Computed values

crystal	symmetry	functional	result
cubic K3Sb	Fm-3m	PBEsol	unit cell volume 592.4 Å³; number of formula units Z 4
Mg4Hf3Zr9C3N13	R3m	r2SCAN	unit cell volume (hexagonal axes) 1133 Å³; number of formula units Z 3
Zr2CuH2	I4/mmm	LDA	unit cell volume (10 atoms) 117.9 Å³
Pb2GeO4	I4/mmm	PBEsol	unit cell volume (14 atoms) 188.6 Å³
BaIn2HfO6	P4/mmm	PBEsol	unit cell volume (10 atoms) 135.5 Å³; volume per atom 13.55 Å³
Au2Cu2SnBi	Cmcm	r2SCAN	unit cell volume (Z = 4) 460.4 Å³
SiSbI	P3m1	LDA	unit cell volume (3 atoms) 82.34 Å³; volume per atom 27.45 Å³
MgLaCu2Sb2	P-3m1	r2SCAN	unit cell volume (Z = 1) 129.9 Å³; volume per atom 21.66 Å³
Lu2O3	C2/m	PBE	unit cell volume (20 atoms) 309.2 Å³; volume per atom 15.46 Å³
Fe3PtPdNi	Amm2	PBE	unit cell volume (24 atoms) 314.9 Å³
Al2Se5	C2/m	PET-MAD-S 1.6+D3(BJ) (machine-learned potential)	unit cell volume 349.1 Å³; number of formula units Z 2; volume per atom 24.94 Å³
LaY4	I4/m	rev-vdW-DF2	unit cell volume (10 atoms) 328.7 Å³